{"formula": "Ti3MoRh2", "sg": "P4/mmm", "case": "(110) surface, 6.6 Å film", "xc": "r2SCAN", "surface energy [J/m2]": 2.29}
{"formula": "(2-1-16) Si5O25P6 surface", "sg": "No. 148", "case": "top layer O (out of 3 O), then 2 O, SiO, 2 O (out of 3 O) and O", "xc": "r2SCAN", "surface energy [J/m2]": 1.06}
{"formula": "Sr5Ca", "sg": "P4/mmm", "case": "(101) surface, 13.2 Å film", "xc": "HSE06", "remark": "doubtful: it includes the strain energy of another functional's geometry", "surface energy [J/m2]": 0.37}
{"formula": "(110) GaCd7Mg23AgO32 surface", "sg": "No. 8", "xc": "r2SCAN", "surface energy [J/m2]": 1.28}
{"formula": "(101) Sn2AuLi2 surface", "sg": "No. 141", "case": "top layer Li, then Au", "xc": "r2SCAN", "surface energy [J/m2]": 0.67}
{"formula": "(011) TcVHf surface", "sg": "No. 74", "xc": "r2SCAN", "surface energy [J/m2]": 3.00}
{"formula": "(100) In2Ag3Au4 surface", "sg": "No. 12", "case": "8.8 Å film", "xc": "TM", "remark": "doubtful: it includes the strain energy of another functional's geometry", "surface energy [J/m2]": 1.23}
{"formula": "(0001) 1T-PtSe2 surface", "case": "top layer Se, then Pt", "xc": "r2SCAN+rVV10", "surface energy [J/m2]": 0.20}